Simulation summary

Within r²SCAN+rVV10, TiNb2Ru3 (P4/mmm) is found to have a density of states within about 0.2 eV of the Fermi level of 0.931 states/eV per atom.

Within MACE-MPA-0 (machine-learned potential), cubic Ir3Si (Pm-3m) is found to have a lowest optical phonon at the zone centre (negative if imaginary) of -79.51 cm⁻¹.